Computed values

DFT (r2SCAN) run on CuV3O8 in C2/m, monoclinic, ε_biax = +0.5% in the (010) plane (remark: doubtful) finished: calculated E_gap = 0.2 eV
DFT (r2SCAN) run on TiNbSi in Pnma finished: electric field gradient V_zz at Ti = 1.47 ×10²¹ V/m², asymmetry parameter of the electric field gradient at Ti = 0.87, magnitude of C_Q(Ti) = 8.80 MHz, highest-frequency Ti NQR line = 1.73 MHz, electric field gradient V_zz at Nb = 2.06 ×10²¹ V/m², asymmetry parameter of the electric field gradient at Nb = 0.67
DFT-PBEsol run on ZnMnF6 in P312, trigonal finished: magnetic moment per atom = 0.4 Bohr magnetons per atom; vs experiment: ZnMnF6 (phase not stated): saturation moment per atom = 0.359 μB (4.2 K)
DFT (r2SCAN) run on YGa6Al5 in Cmmm, orthorhombic finished: n(Y 4d) per atom summed over filled states = 2.4, barycentre of the filled part of the Y 4d band referenced to the Fermi energy = -2.67 eV, n(Ga 4s) per atom summed over filled states = 1.2, barycentre of the filled part of the Ga 4s band referenced to the Fermi energy = -5.72 eV, n(Ga 4p) per atom summed over filled states = 2.0, barycentre of the filled part of the Ga 4p band referenced to the Fermi energy = -4.01 eV